Simulation summary

With r2SCAN+U+rVV10, we obtain for KNaCoCl4 (P21/m, #11) an energy above hull of 41 meV/atom and a density of 2.44 g/cm³.
Calculations on NaTlOsCl6 (C2, #5) with r2SCAN+rVV10 yield an energy above hull of 74 meV/atom, a cohesive energy of 3.32 eV/atom, a density of 4.16 g/cm³ and a formation energy with spin-orbit coupling of -1.091 eV/atom.
Calculations on Sr3CdPdO6 (R-3c, #167) with DFT (r2SCAN) yield an energy above hull of 0.0 meV/atom, a cohesive energy of 4.67 eV/atom and a density of 6.18 g/cm³.
Calculations on LaSbF8 (P21/m) with DFT (r2SCAN) yield an energy above hull of 0.0 meV/atom, a cohesive energy of 4.61 eV/atom, a density of 4.47 g/cm³ and a formation energy with spin-orbit coupling of -3.258 eV/atom.
With r2SCAN+U+rVV10, we obtain for Ca3MnI8 (R-3m, #166) an energy above hull of 12 meV/atom, a density of 4.24 g/cm³ and a formation energy with spin-orbit coupling of -1.568 eV/atom.
With r2SCAN+rVV10, we obtain for CaCd3I8 (R-3m, #166) an energy above hull of 10 meV/atom, a cohesive energy of 2.47 eV/atom, a density of 5.20 g/cm³ and a formation energy with spin-orbit coupling of -0.969 eV/atom.
Calculations on K3CmO3 (Imma, #74) with DFT (r2SCAN) yield an energy above hull of 27 meV/atom, a cohesive energy of 4.18 eV/atom, a density of 4.69 g/cm³, a net moment of 0.00 μB per formula unit and a formation energy with spin-orbit coupling of -2.054 eV/atom.
Calculations on ScNpO3 (Pnma, #62) with DFT (r2SCAN) yield an energy above hull of 0.0 meV/atom, a cohesive energy of 7.05 eV/atom, a density of 8.44 g/cm³ and a formation energy with spin-orbit coupling of -3.620 eV/atom.
Calculations on InAlVF6 (P312, #149) with r2SCAN+U yield an energy above hull of 60 meV/atom and a density of 3.59 g/cm³.
Calculations on Tl3Bi2ScTe6 (C2/m, #12) with r2SCAN+rVV10 yield an energy above hull of 4 meV/atom, a cohesive energy of 3.20 eV/atom, a density of 7.58 g/cm³ and a formation energy with spin-orbit coupling of -0.514 eV/atom.
With r2SCAN+rVV10, we obtain for CsYGeBr6 (P312, #149) an energy above hull of 44 meV/atom, a cohesive energy of 3.60 eV/atom and a density of 3.60 g/cm³.
Calculations on CsK3ZnBi2 (P63/mmc, #194) with r2SCAN+rVV10 yield an energy above hull of 0.0 meV/atom, a cohesive energy of 1.97 eV/atom, a density of 4.13 g/cm³ and a formation energy with spin-orbit coupling of -0.481 eV/atom.
Calculations on Tl6AtBr5 (C2/m, #12) with r2SCAN+rVV10 yield an energy above hull of 36 meV/atom, a density of 6.85 g/cm³ and a formation energy with spin-orbit coupling of -0.763 eV/atom.
With r2SCAN+rVV10, we obtain for C17H12Cl2FeO (P-1) an energy above hull of 263 meV/atom, a cohesive energy of 5.18 eV/atom and a density of 1.78 g/cm³.
With r2SCAN+rVV10, we obtain for C2H13NO12Se2U (P-1, #2) an energy above hull of 280 meV/atom, a cohesive energy of 4.11 eV/atom, a density of 3.37 g/cm³ and a formation energy with spin-orbit coupling of -1.012 eV/atom.
Calculations on GeV2O4F2 (Pnma, #62) with r2SCAN+U yield an energy above hull of 0.0 meV/atom and a density of 4.44 g/cm³.
With DFT (r2SCAN), we obtain for KFeRhS3 (P21/m, #11) an energy above hull of 35 meV/atom, a cohesive energy of 4.15 eV/atom and a density of 3.94 g/cm³.
With DFT (r2SCAN), we obtain for CuZnMo2O8 (P1) an energy above hull of 16 meV/atom, a cohesive energy of 5.08 eV/atom and a density of 4.34 g/cm³.
Calculations on YTaS4 (C2/c, #15) with r2SCAN+rVV10 yield an energy above hull of 92 meV/atom, a cohesive energy of 5.71 eV/atom, a density of 4.61 g/cm³ and a formation energy with spin-orbit coupling of -1.540 eV/atom.
Calculations on KAc2(IO6)(O2) (P2/m, #10) with DFT (r2SCAN) yield an energy above hull of 34 meV/atom, a cohesive energy of 4.66 eV/atom, a density of 6.92 g/cm³ and a formation energy with spin-orbit coupling of -1.987 eV/atom.
Calculations on Cs3KAg2F9 (P-3m1, #164) with DFT (r2SCAN) yield an energy above hull of 21 meV/atom, a cohesive energy of 3.36 eV/atom and a density of 4.90 g/cm³.
Calculations on C12H6O4·2H2O (P-1) with r2SCAN+rVV10 yield an energy above hull of 294 meV/atom, a cohesive energy of 5.10 eV/atom and a density of 1.54 g/cm³.
With r2SCAN+U, we obtain for Rb2FeF5 (Pnma) an energy above hull of 0.0 meV/atom and a density of 4.07 g/cm³.
With r2SCAN+U, we obtain for vanadomalayaite (CaVSiO5) an energy above hull of 0.0 meV/atom and a density of 3.68 g/cm³.
Calculations on Ba2MgMo4(P2O7)4 (P1, #1) with r2SCAN+U yield an energy above hull of 88 meV/atom and a density of 3.81 g/cm³.
With r2SCAN+rVV10, we obtain for Cs2Ga2As2O (C2/m, #12) an energy above hull of 5 meV/atom, a cohesive energy of 3.39 eV/atom and a density of 5.22 g/cm³.
Calculations on Rb3Ba2RuO6 (C2/m, #12) with DFT (r2SCAN) yield an energy above hull of 20 meV/atom, a cohesive energy of 4.34 eV/atom and a density of 5.41 g/cm³.
Calculations on BaLaSi2 (Cmcm, #63) with DFT (r2SCAN) yield an energy above hull of 0.0 meV/atom, a cohesive energy of 4.51 eV/atom, a states at Fermi level of 0.22 per eV per atom and a density of 4.65 g/cm³.
Calculations on ZnMn2Cl6 (C2/c, #15) with r2SCAN+U+rVV10 yield an energy above hull of 48 meV/atom and a density of 3.13 g/cm³.
Calculations on RaSrBiAt (R3m, #160) with r2SCAN+rVV10 yield an energy above hull of 18 meV/atom, a density of 6.53 g/cm³ and a formation energy with spin-orbit coupling of -1.310 eV/atom.
With DFT (r2SCAN), we obtain for Ag2Ta2O3F6 (P212121, #19) an energy above hull of 0.0 meV/atom, a cohesive energy of 5.44 eV/atom, a density of 6.68 g/cm³ and a formation energy with spin-orbit coupling of -2.710 eV/atom.
With r2SCAN+rVV10, we obtain for YAs3S6 (P21/m) an energy above hull of 43 meV/atom, a cohesive energy of 3.89 eV/atom and a density of 3.76 g/cm³.